Simulation summary

compound	symmetry	method	result
cubic CsTlI3	Pm-3m, no. 221	PBEsol	cell volume (Z = 1) 225.6 Å³; volume per atom 45.13 Å³
tetragonal Y2BiO2	I4/mmm, no. 139	LDA	volume of the conventional unit cell (Z = 2) 189.4 Å³; volume per atom 18.94 Å³